Calculated properties

Calculations on orthorhombic Nb2PdIn (Pmma, orthorhombic) with r2SCAN meta-GGA yield an average volume of niobium atoms by Bader partitioning of 16.9 Å³, an average volume of palladium atoms by Bader partitioning of 19.4 Å³ and an average volume of indium atoms by Bader partitioning of 17.9 Å³. With r²SCAN+rVV10, we obtain for monoclinic C4H21NO6 (P2_1/m, monoclinic) an average volume of carbon atoms by Bader partitioning of 8.4 Å³, an average volume of hydrogen atoms by Bader partitioning of 3.8 Å³, an average volume of oxygen atoms by Bader partitioning of 18.8 Å³ and an average volume of nitrogen atoms by Bader partitioning of 12.0 Å³. With r²SCAN+rVV10, we obtain for monoclinic AsP (C2/m, monoclinic) an average volume of arsenic atoms by Bader partitioning of 24.1 Å³ and an average volume of phosphorus atoms by Bader partitioning of 22.9 Å³. Calculations on PbPdF5 (C2/c) with r2SCAN meta-GGA yield an average volume of lead atoms by Bader partitioning of 21.1 Å³, an average volume of palladium atoms by Bader partitioning of 12.5 Å³ and an average volume of fluorine atoms by Bader partitioning of 13.7 Å³. Calculations on BaFe2(P2O7)F2 (Pmmn) with r²SCAN+U yield an average volume of barium atoms by Bader partitioning of 24.4 Å³, an average volume of iron atoms by Bader partitioning of 10.3 Å³, an average volume of phosphorus atoms by Bader partitioning of 2.8 Å³, an average volume of oxygen atoms by Bader partitioning of 15.1 Å³ and an average volume of fluorine atoms by Bader partitioning of 15.5 Å³. Calculations on monoclinic Na4BeH6 (Cc, monoclinic) with r2SCAN meta-GGA yield an average volume of sodium atoms by Bader partitioning of 10.7 Å³, an average volume of beryllium atoms by Bader partitioning of 2.2 Å³ and an average volume of hydrogen atoms by Bader partitioning of 18.3 Å³. With r2SCAN meta-GGA, we obtain for hexagonal BaPd3Pt2 (P6/mmm, hexagonal) an average volume of barium atoms by Bader partitioning of 23.4 Å³, an average volume of palladium atoms by Bader partitioning of 18.1 Å³ and an average volume of platinum atoms by Bader partitioning of 19.7 Å³. With r2SCAN meta-GGA, we obtain for monoclinic SmCuS2 (P2_1/c, monoclinic) an average volume of samarium atoms by Bader partitioning of 17.2 Å³, an average volume of copper atoms by Bader partitioning of 12.7 Å³ and an average volume of sulfur atoms by Bader partitioning of 23.7 Å³.